r²SCAN gives monoclinic Ba<sub>4</sub>GeBi (space group C2/c, No. 15) an EFG tensor eigenvalue V<sub>zz</sub> for Ge of 7.61 ×10²¹ V/m², a η<sub>Q</sub>(Ge) of 0.21, an absolute value of the nuclear quadrupole coupling constant of germanium of 36.1 MHz, a max. NQR freq. (Ge) of 5.99 MHz, an EFG tensor eigenvalue V<sub>zz</sub> for Bi of 16.6 ×10²¹ V/m² and a η<sub>Q</sub>(Bi) of 0.51.